HSE06 run on rhombohedral AlLaO3, N on the O site adjacent to Si on the Al site finished: net spin moment at charge +4 = 0 μB, net spin moment at charge +1 = 1 μB, net spin moment at charge 0 = 0 μB
HSE06 run on ZrHfO4 in Pc, #7, La on the Hf site adjacent to Y on the Hf site, ordered alloy phase (remark: the host may rearrange around La_Hf–Y_Hf(+2)) finished: net spin moment at charge +2 = 2 μB
HSE06 run on GaN, Mn on the Ga site adjacent to Zn on the Ga site finished: net spin moment at charge +1 = 2 μB, net spin moment at charge 0 = 3 μB, net spin moment at charge -1 = 4 μB, net spin moment at charge -2 = 5 μB
HSE06 run on cubic BAs in F-43m, As vacancy (remark: v_As(0) can rearrange into a lower defect) finished: net spin moment at charge 0 = 1 μB